| formula | symmetry | method | d(log moment)/d(log volume) | bulk modulus B [GPa] |
|---|---|---|---|---|
| Sr2NiO4 | Fd-3m | r²SCAN+U | 0.05 | 103 |
| Fe-Ga compound Fe₃Ga₂ | R-3m | DFT (r2SCAN) | 0.63 | 145 |